Computed values

We ran SevenNet-l3i5+D3(BJ) (machine-learned potential) on Hf7Ba2Se16 (space group R-3) and found that its unit-cell volume (hexagonal axes) is 1912 Å³ and its number of atoms in the cell is 75. We ran r2SCAN+rVV10 on BiCa4Te2I (space group I4/mmm) and found that its unit cell volume is 526.9 Å³ and its number of formula units Z is 2.